Computed values

## HfPd7P2 [I4/mmm]
r2SCAN results
unit cell volume: 309.4 Å³
number of atoms in the cell: 20